Computed values

When IrCo3TaNb in R3m, #160 is calculated with HSE12 (remark: doubtful: it relaxed to a cell whose proportions differ from the given one's by over 8%), the unit cell volume (hexagonal axes, Z = 3) is 256.3 Å³ and the volume per atom is 14.24 Å³. When Ba7B3O13PTe in P63mc, #186 is calculated with DFT-r2SCAN, the unit cell volume (50 atoms) is 850.5 Å³.